Calculated properties

| Formula | Symmetry | Functional | Electronic mean free path ℓ at T = 300 K calculated with r²SCAN [nm] |
|---|---|---|---|
| Rb4Au7Sn2 | R-3m | phonons alone in r2SCAN, at 300 K | 5.5 |